First-principles data

- AuTe2I (Pmma): MACE-MPA-0 (machine-learned potential) unit cell volume 272.9 Å³, number of formula units Z 2
- BeS2Zn (No. 160): r2SCAN-L unit cell volume (hexagonal axes, Z = 3) 203.5 Å³